DFT-r2SCAN run on half-Heusler lithium zinc arsenide in F4̄3m finished: high-frequency edge of the phonon DOS = 377 cm⁻¹, highest longitudinal-optic mode frequency at the Brillouin zone centre = 361 cm⁻¹, ⟨ωph⟩ = 208 cm⁻¹, Debye characteristic temperature from the first moment of the phonon spectrum = 399 K, largest gap in the phonon spectrum = 125 cm⁻¹, zero-point energy = 38.7 meV atom⁻¹
r²SCAN+rVV10 run on CuAu-type copper indium telluride finished: high-frequency edge of the phonon DOS = 196 cm⁻¹, highest longitudinal-optic mode frequency at the Brillouin zone centre = 192 cm⁻¹, ⟨ωph⟩ = 117 cm⁻¹, Debye characteristic temperature from the first moment of the phonon spectrum = 225 K, largest gap in the phonon spectrum = 0 cm⁻¹, zero-point energy = 21.8 meV atom⁻¹ [experimental value: CuInTe2 (chalcopyrite, I-42d): Debye temperature = 195 K (calorimetric, 0 K value, low-temperature specific heat)]
DFT-r2SCAN run on phenacite-type germanium nitride finished: high-frequency edge of the phonon DOS = 930 cm⁻¹, highest longitudinal-optic mode frequency at the Brillouin zone centre = 930 cm⁻¹, ⟨ωph⟩ = 476 cm⁻¹, Debye characteristic temperature from the first moment of the phonon spectrum = 913 K, largest gap in the phonon spectrum = 276 cm⁻¹, zero-point energy = 88.5 meV atom⁻¹
r²SCAN+rVV10 run on Ba3VS5 in Pnma finished: high-frequency edge of the phonon DOS = 503 cm⁻¹, highest longitudinal-optic mode frequency at the Brillouin zone centre = 502 cm⁻¹, ⟨ωph⟩ = 173 cm⁻¹, Debye characteristic temperature from the first moment of the phonon spectrum = 332 K, largest gap in the phonon spectrum = 176 cm⁻¹, zero-point energy = 32.2 meV atom⁻¹
r²SCAN+rVV10 run on CaO₃Sn₂ in Pnma finished: high-frequency edge of the phonon DOS = 713 cm⁻¹, highest longitudinal-optic mode frequency at the Brillouin zone centre = 713 cm⁻¹, ⟨ωph⟩ = 275 cm⁻¹, Debye characteristic temperature from the first moment of the phonon spectrum = 527 K, largest gap in the phonon spectrum = 0 cm⁻¹, zero-point energy = 51.1 meV atom⁻¹
DFT-r2SCAN run on Ge₂Li₄N₆Sr₃ in C2/m finished: high-frequency edge of the phonon DOS = 787 cm⁻¹, highest longitudinal-optic mode frequency at the Brillouin zone centre = 787 cm⁻¹, ⟨ωph⟩ = 350 cm⁻¹, Debye characteristic temperature from the first moment of the phonon spectrum = 672 K, largest gap in the phonon spectrum = 48 cm⁻¹, zero-point energy = 65.1 meV atom⁻¹
r²SCAN+rVV10 run on AgCuIn₂Te₄ in I4̄ finished: high-frequency edge of the phonon DOS = 182 cm⁻¹, highest longitudinal-optic mode frequency at the Brillouin zone centre = 182 cm⁻¹, ⟨ωph⟩ = 110 cm⁻¹, Debye characteristic temperature from the first moment of the phonon spectrum = 211 K, largest gap in the phonon spectrum = 8 cm⁻¹, zero-point energy = 20.4 meV atom⁻¹
r²SCAN+rVV10 run on Ti(IO3)4 in P-1 finished: high-frequency edge of the phonon DOS = 882 cm⁻¹, highest longitudinal-optic mode frequency at the Brillouin zone centre = 869 cm⁻¹, ⟨ωph⟩ = 353 cm⁻¹, Debye characteristic temperature from the first moment of the phonon spectrum = 677 K, largest gap in the phonon spectrum = 59 cm⁻¹, zero-point energy = 65.7 meV atom⁻¹
DFT-r2SCAN run on BaO₅Sm₂Zn in Pnma finished: high-frequency edge of the phonon DOS = 597 cm⁻¹, highest longitudinal-optic mode frequency at the Brillouin zone centre = 588 cm⁻¹, ⟨ωph⟩ = 265 cm⁻¹, Debye characteristic temperature from the first moment of the phonon spectrum = 509 K, largest gap in the phonon spectrum = 0 cm⁻¹, zero-point energy = 49.3 meV atom⁻¹
DFT-r2SCAN run on A-site-ordered perovskite Cu₃NaO₁₂Ru₄ (remark: may be too low, without LO-TO splitting) finished: high-frequency edge of the phonon DOS = 666 cm⁻¹
DFT-r2SCAN run on AsSeY in Pnma (remark: may be too low, without LO-TO splitting) finished: high-frequency edge of the phonon DOS = 230 cm⁻¹
DFT-r2SCAN run on SrAl2P2 in P63/mmc finished: high-frequency edge of the phonon DOS = 442 cm⁻¹, ⟨ωph⟩ = 240 cm⁻¹, Debye characteristic temperature from the first moment of the phonon spectrum = 460 K, largest gap in the phonon spectrum = 0 cm⁻¹, zero-point energy = 44.6 meV atom⁻¹, specific heat capacity at constant volume cV (T = 298 K) = 0.540 J/(g K)